HSE06 run on ordered Hf1.5Zr0.5Sb (space group C2/m) finished: volume = 22.0 Å³/atom